Computed values

## SnSi5 (P3m1)
PBE results
cell volume V (Z = 1): 136.6 Å³

## cubic dysprosium(III) oxide
vdW-DF-cx results
unit cell volume: 1182 Å³
number of formula units Z: 16
volume per atom: 14.78 Å³

## CoNi7Si8 (P-1)
r2SCAN+rVV10 results
cell volume V (Z = 2): 376.6 Å³

## HfZn3 (Pm-3m)
PBEsol results
cell volume (4 atoms): 62.75 Å³

## Zn2SSe (P3m1)
PET-OMat-S (machine-learned potential) results
unit-cell volume: 175.1 Å³
number of formula units Z: 2

## Hf2S (dihafnium sulfide) (P-3m1)
PBEsol results
volume of the conventional unit cell: 56.36 Å³
number of atoms in the cell: 3

## Sc2Te3 (scandium(III) telluride) (Fmm2)
rev-vdW-DF2 results
unit cell volume: 601.0 Å³
number of atoms in the cell: 20

## SnCdO2 (P4mm)
rev-vdW-DF2 results
cell volume (4 atoms): 69.64 Å³
volume per atom: 17.41 Å³

## TiNi9Zn2 (P4/mmm)
r2SCAN results
unit cell volume (12 atoms): 133.7 Å³

## PbSnGeTe4 (R3m)
rev-vdW-DF2 results
unit cell volume (hexagonal axes): 654.6 Å³
number of formula units Z: 3

## monoclinic silver(I) carbonate
r2SCAN+rVV10+SOC results
unit cell volume (Z = 2): 144.9 Å³

## A15 Ta3Au
EAM (force field) results
unit cell volume: 151.6 Å³
number of formula units Z: 2

## TiV2NbO8 (Cmm2)
PBEsol results
unit cell volume: 249.4 Å³
number of formula units Z: 2
volume per atom: 10.39 Å³

## Ti4RhAl3 (P1)
PBEsol results
volume of the conventional unit cell (Z = 1): 124.5 Å³

## Zr2PdSb3 (P-4m2)
PBEsol results
cell volume V: 130.7 Å³
number of formula units Z: 1

## Ag2S (P42/nnm)
r2SCAN+D4 results
cell volume V: 136.6 Å³
number of atoms in the cell: 6
volume per atom: 22.76 Å³

## BaAl2TiO6 (R32)
r2SCAN results
conventional cell volume (hexagonal axes, 30 atoms): 322.5 Å³
volume per atom: 10.75 Å³

## NbWO5 (P4/nmm)
WC results
volume of the conventional unit cell: 195.9 Å³
number of atoms in the cell: 14

## SrMgF4 (I41/a)
r2SCAN results
volume of the unit cell (Z = 4): 339.4 Å³

## cubic Laves phase ZrMo2
PET-OMat-S (machine-learned potential) results
cell volume (24 atoms): 441.3 Å³

## Nb3C2 (R-3c)
r2SCAN+SOC results
cell volume V (hexagonal axes, 30 atoms): 390.4 Å³
volume per atom: 13.01 Å³

## Cs3RbLi2BiAs (P3m1)
HSE06 results
remark: doubtful: it relaxed to a cell whose proportions differ from the given one's by over 8%
unit cell volume: 349.4 Å³
number of atoms in the cell: 8
volume per atom: 43.68 Å³

## LaRhO3 (Pnma)
optB86b-vdW results
conventional cell volume (Z = 4): 250.4 Å³

## Ca2CoO4 (P2_1/c)
r2SCAN+U results
cell volume V (Z = 2): 166.7 Å³

## HgMn3S2Te2 (Cm)
HISS results
unit cell volume (Z = 4): 884.2 Å³

## Sn2PtSe6 (P-31m)
optB88-vdW results
cell volume V: 234.0 Å³
number of atoms in the cell: 9

## Pb2Bi2Te4Se (P-3m1)
HSE06+D3 results
cell volume V (9 atoms): 282.5 Å³

## In7P5Sb2 (R3m)
GFN1-xTB (tight binding) results
cell volume V (hexagonal axes): 1197 Å³
number of formula units Z: 3

## Ir2Pt2B (P3m1)
r2SCAN results
unit-cell volume: 66.15 Å³
number of atoms in the cell: 5

## Ba3SrO4 (Pm-3m)
PET-OMat-S (machine-learned potential) results
cell volume: 169.2 Å³
number of formula units Z: 1
volume per atom: 21.14 Å³

## ordered Sn0.5Ge0.5S2 (P-42c)
r2SCAN results
unit-cell volume (12 atoms): 305.2 Å³
volume per atom: 25.43 Å³

## KYO2 (P6_3/mmc)
r2SCAN results
volume of the conventional unit cell: 128.3 Å³
number of formula units Z: 2